DFT results

compound; symmetry; system; theory; remark; result
Li₈N₂Se; I4₁md; cerium-on-lithium substitution, Wyck. 4a, frac. coords. 0 0 0.42; r2SCAN with HSE06 band edges; -; "number of unpaired electrons (q = +3) 0.00; number of unpaired electrons (q = +2) 1; number of unpaired electrons (q = +1) 2"
Ca3SbBO3; P63/mmc; Sb on O's site; r2SCAN with HSE06 band edges; further charges may be stable; "number of unpaired electrons (q = +2) 1; number of unpaired electrons (q = +1) 0.00; number of unpaired electrons (q = -1) 0.00"
La5O2NS4; C2/m; Zr on La's site, site 4i at 0.08 0 0.59; r2SCAN with HSE06 band edges; -; "number of unpaired electrons (q = +1) 0.00; number of unpaired electrons (q = 0) 1"
CaCl2-type platinic oxide; -; fluorine-on-oxygen substitution; r2SCAN with HSE06 band edges; further charges may be stable; "number of unpaired electrons (q = +1) 0.00; number of unpaired electrons (q = 0) 1"
cubic BaZrO3; Pm-3m; Ba vacancy; r2SCAN with HSE06 band edges; -; "number of unpaired electrons (q = +2) 0.00; number of unpaired electrons (q = +1) 1; number of unpaired electrons (q = 0) 0.00; number of unpaired electrons (q = -1) 1; number of unpaired electrons (q = -2) 0.00"
In6TeO12; R-3; In vacancy; r2SCAN with HSE06 band edges; further charges may be stable; "number of unpaired electrons (q = +3) 0.00; number of unpaired electrons (q = +2) 1; number of unpaired electrons (q = +1) 0.00; number of unpaired electrons (q = 0) 1; number of unpaired electrons (q = -2) 1; number of unpaired electrons (q = -3) 0.00"
SnO; Pmn21; O vacancy; r2SCAN+rVV10 with HSE06 band edges; further charges may be stable; "number of unpaired electrons (q = +2) 0.00; number of unpaired electrons (q = +1) 1; number of unpaired electrons (q = 0) 0.00"
BeCdSi₂P₄; I4̄; arsenic-on-silicon substitution, crystallographic site 2d, (x, y, z) = (0, 0.5, 0.75); r2SCAN with HSE06 band edges; -; "number of unpaired electrons (q = +1) 0.00; number of unpaired electrons (q = 0) 1; number of unpaired electrons (q = -1) 0.00"